1. gamma-CuI [F-43m]: GFN1-xTB (tight binding) volume of the unit cell (Z = 4) 237.5 Å³
2. MnNi6Ge4Si2 [P6/mmm]: r²SCAN volume of the unit cell (Z = 1) 163.3 Å³, volume per atom 12.56 Å³
3. A15 Nb3Sn [#223]: rev-vdW-DF2 volume of the unit cell (8 atoms) 151.3 Å³
4. orthorhombic Zr3Co4Ge2Si2 [#71]: r²SCAN volume of the unit cell (22 atoms) 319.4 Å³
5. monoclinic Ni3Se2S [#8]: r²SCAN volume of the unit cell (12 atoms) 183.8 Å³
6. cubic LiNd [#221]: r²SCAN volume of the unit cell (2 atoms) 56.78 Å³
7. orthorhombic Ca2PrRh [#62]: r²SCAN volume of the unit cell (16 atoms) 484.8 Å³
8. orthorhombic VRu3 [#25]: GGA-PBEsol volume of the unit cell 52.99 Å³, number of formula units Z 1, volume per atom 13.25 Å³
9. Ti7AlO12 [P1]: SevenNet-0 (machine-learned potential) volume of the unit cell (20 atoms) 202.6 Å³, volume per atom 10.13 Å³
10. tetragonal YIr2P2 [#129]: PET-MAD-S 1.6 (machine-learned potential) volume of the unit cell 160.4 Å³, number of formula units Z 2, volume per atom 16.04 Å³
11. orthorhombic LaNiGe2 [#63]: GGA-PBEsol volume of the unit cell (Z = 4) 300.5 Å³
12. NaHZnSiO4 [P212121]: PET-OMAD-S (machine-learned potential) volume of the unit cell (32 atoms) 370.4 Å³
13. Mg2Zn2Se3Te [Cm]: GGA-PBEsol volume of the unit cell (16 atoms) 411.1 Å³, volume per atom 25.69 Å³
14. tetragonal PtGeO4 [#109]: r²SCAN volume of the unit cell (Z = 4) 242.6 Å³
15. tetragonal Na2CdGeS4 [#121]: GGA-PBEsol volume of the unit cell (16 atoms) 331.9 Å³
16. monoclinic SrSn2Te3 [#12]: GGA-PBEsol (remark: doubtful: it relaxed to a cell whose proportions differ from the given one's by over 8%) volume of the unit cell (Z = 2) 396.7 Å³
17. orthorhombic CsYCoSe3 [#63]: r²SCAN+rVV10 volume of the unit cell (24 atoms) 701.5 Å³
18. Zn4Sn2SiGeN8 [Pm]: PET-OMAD-S (machine-learned potential) volume of the unit cell (16 atoms) 192.1 Å³
19. sillimanite (Al2SiO5): SevenNet-0 (machine-learned potential) volume of the unit cell (Z = 4) 342.9 Å³
20. monoclinic ordered W0.5Mo0.5O3 [#4]: r²SCAN+rVV10 volume of the unit cell (16 atoms) 203.0 Å³
21. tetragonal Li2Bi2ZrO4Se2 [#139]: GGA-PBEsol volume of the unit cell 336.7 Å³, number of formula units Z 2, volume per atom 15.30 Å³
22. orthorhombic SiClF3 [#36]: r²SCAN+rVV10 volume of the unit cell (Z = 4) 341.4 Å³
23. ZnSiN2 [R-3m]: GGA-PBEsol volume of the unit cell (hexagonal axes, Z = 3) 102.5 Å³
24. monoclinic NaNb3O8 [#15]: GGA-PBEsol volume of the unit cell 584.2 Å³, number of formula units Z 4
25. YNiSb [F-43m]: PET-OMat-S (machine-learned potential) volume of the unit cell 256.6 Å³, number of formula units Z 4, volume per atom 21.38 Å³
26. zincblende SiGe [#216]: GGA-PBEsol volume of the unit cell 171.6 Å³, number of formula units Z 4
27. triclinic C13H12Cl3N3Zn [#2]: r²SCAN+rVV10 volume of the unit cell 705.9 Å³, number of formula units Z 2
28. orthorhombic BaIrP [#64]: r²SCAN+rVV10 volume of the unit cell (24 atoms) 586.1 Å³, volume per atom 24.42 Å³
29. tetragonal NaSiBO4 [#82]: r²SCAN volume of the unit cell 149.7 Å³, number of formula units Z 2, volume per atom 10.69 Å³
30. cubic Cr [#229]: r²SCAN volume of the unit cell 22.42 Å³, number of atoms in the cell 2
31. trigonal Na6OTe2 [#164]: r²SCAN volume of the unit cell 209.2 Å³, number of formula units Z 1, volume per atom 23.24 Å³
32. monoclinic ScSb2Se2S2Br [#12]: HSE06+D3(BJ) volume of the unit cell 374.1 Å³, number of atoms in the cell 16